Computed values

PBEsol run on GaAlAs2 (Cm) finished: unit-cell volume = 364.0 Å³, number of formula units Z = 4
r2SCAN run on Mo5Si3C Nowotny phase finished: unit-cell volume = 238.7 Å³, number of formula units Z = 2
r2SCAN run on MnVO4 (Imma) finished: unit-cell volume (Z = 4) = 247.9 Å³
r2SCAN+rVV10 run on Rb2PtAl2S5 (Imm2) finished: unit-cell volume (20 atoms) = 498.4 Å³
r2SCAN run on HoMnB4 (Pbam) finished: unit-cell volume = 229.2 Å³, number of atoms in the cell = 24, volume per atom = 9.550 Å³
PBE+D3(BJ) run on In8Te2Se3S3 (P3m1) finished: unit-cell volume = 470.1 Å³, number of formula units Z = 1
r2SCAN run on Y2Pt3ZnAl4 (P-4m2) finished: unit-cell volume = 183.3 Å³, number of atoms in the cell = 10
r2SCAN run on Y16ZnSi11 (P-4) finished: unit-cell volume = 682.4 Å³, number of atoms in the cell = 28